Simulation summary

compound & symmetry & method & formation energy per atom [eV/atom] \\
\hline
Ba$_3$Te$_2$F$_2$ & No. 12 & r²SCAN+rVV10 & -3.0 \\
Zr$_2$TiNi$_3$PdAs$_4$ & No. 6 & DFT (r2SCAN) & -0.8 \\